Computed values

Q: What does r2SCAN meta-GGA give for B3 Na1 Si1 [#166]?
A: The bulk modulus is 112 GPa.

Task: estimate the PET-OMAD-S (machine-learned potential) result for rhombohedral LaOF [R-3m].
Answer: bulk modulus 111 GPa

Task: estimate the GGA-PBEsol result for Sn1 Sr1 [#63].
Answer: bulk modulus 36 GPa

Q: What does GGA-PBEsol give for Li8 O1 S3 [#221]?
A: The bulk modulus is 48 GPa.

Q: What does MACE-MPA-0 (machine-learned potential) give for Al1 Cu2 Pt1 [#119]?
A: The bulk modulus is 158 GPa.

Task: estimate the r2SCAN meta-GGA result for CaZn12 [I4/mmm].
Answer: bulk modulus 81 GPa

Q: What does MACE-MPA-0 (machine-learned potential) give for Ba2 O6 Pb1 Zr1 [#123] (1 + 1 superlattice)?
A: The bulk modulus is 119 GPa.

Task: estimate the GGA-PBE result for LaPtIn2 [Cmcm].
Answer: bulk modulus 78 GPa